Calculated properties

Al2 As1 B2 P3 (space group P3m1) was studied in HSEsol, where its calculated smallest direct gap equals 0.987 eV.